DFT results

Within HSE06 with spin–orbit coupling, the In0.25Ga0.75As0.25Sb0.75/In0.375Al0.5Ga0.125As heterojunction, (001) orientation, at the in-plane lattice constant of In0.625Al0.375As is found to have an electron barrier from the first layer into the second of 0.00434 eV, a hole barrier from the first layer into the second of 0.885 eV, a calculated first layer's gap of 0.396 eV and a calculated second layer's gap of 1.29 eV. Within HSE06 with spin–orbit coupling, In0.1875Al0.8125N/GaN on GaN(10−10) is found to have an electron barrier from the first layer into the second of -0.217 eV, a calculated first layer's gap of 3.589 eV and a calculated second layer's gap of 3.222 eV. In0.0625Al0.9375As0.625Sb0.375/In0.1875Al0.3125Ga0.5As on InP(110) was studied in HSE06 with spin–orbit coupling, where its electron barrier from the first layer into the second equals -0.563 eV, its hole barrier from the first layer into the second equals 0.0156 eV, its calculated first layer's gap equals 1.58 eV and its calculated second layer's gap equals 1.03 eV. Within HSE06 with spin–orbit coupling, GaAs0.8125P0.1875/Al0.1875Ga0.8125As on GaAs(001) is found to have an electron barrier from the first layer into the second of 0.0204 eV, a hole barrier from the first layer into the second of 0.0542 eV, a calculated first layer's gap of 1.46 eV and a calculated second layer's gap of 1.53 eV. In0.25Ga0.75As0.3125Sb0.6875/Al0.125Ga0.875As0.125Sb0.875 on InAs(001) was studied in HSE06 with spin–orbit coupling, where its electron barrier from the first layer into the second equals 0.317 eV, its hole barrier from the first layer into the second equals -0.00543 eV, its calculated first layer's gap equals 0.336 eV and its calculated second layer's gap equals 0.648 eV. In0.625Ga0.375As/InP on InP(110) was studied in HSE06 with spin–orbit coupling, where its electron barrier from the first layer into the second equals 0.346 eV, its hole barrier from the first layer into the second equals 0.486 eV, its calculated first layer's gap equals 0.553 eV and its calculated second layer's gap equals 1.384 eV. the InAlP (In fraction 0.3125)/AlGaAs (Al fraction 0.375) heterojunction, (001) orientation, at the in-plane lattice constant of GaAs was studied in HSE06 with spin–orbit coupling, where its electron barrier from the first layer into the second equals 0.312 eV, its hole barrier from the first layer into the second equals -0.586 eV, its calculated first layer's gap equals 2.09 eV and its calculated second layer's gap equals 1.81 eV. Within HSE06 with spin–orbit coupling, the ZnMgSe (Zn fraction 0.8125)/ZnSeTe (Te fraction 0.1875) heterojunction, (001) orientation, at the in-plane lattice constant of GaAs is found to have an electron barrier from the first layer into the second of 0.038 eV, a hole barrier from the first layer into the second of -0.522 eV, a calculated first layer's gap of 2.490 eV and a calculated second layer's gap of 2.006 eV. the Al0.4375Ga0.5625As0.3125Sb0.6875/In0.5625Al0.1875Ga0.25As0.625Sb0.375 heterojunction, (001) orientation, at the in-plane lattice constant of GaSb was studied in HSE06 with spin–orbit coupling, where its electron barrier from the first layer into the second equals -0.546 eV, its hole barrier from the first layer into the second equals 0.131 eV, its calculated first layer's gap equals 0.940 eV and its calculated second layer's gap equals 0.524 eV. Within HSE06 with spin–orbit coupling, the AlAsSb (Sb fraction 0.625)/aluminum antimonide heterojunction, (001) orientation, at the in-plane lattice constant of GaSb is found to have an electron barrier from the first layer into the second of 0.271 eV, a hole barrier from the first layer into the second of -0.142 eV, a calculated first layer's gap of 1.326 eV and a calculated second layer's gap of 1.456 eV. Within HSE06 with spin–orbit coupling, the GaPSb (Sb fraction 0.25)/InGaP (In fraction 0.3125) heterojunction, (001) orientation, at the in-plane lattice constant of GaAs is found to have an electron barrier from the first layer into the second of 0.022 eV, a hole barrier from the first layer into the second of 0.469 eV, a calculated first layer's gap of 1.469 eV and a calculated second layer's gap of 1.960 eV. the aluminum arsenide/InGaP (In fraction 0.25) heterojunction, (001) orientation, at the in-plane lattice constant of GaAs was studied in HSE06 with spin–orbit coupling, where its electron barrier from the first layer into the second equals 0.126 eV, its hole barrier from the first layer into the second equals -0.178 eV, its calculated first layer's gap equals 1.971 eV and its calculated second layer's gap equals 1.919 eV.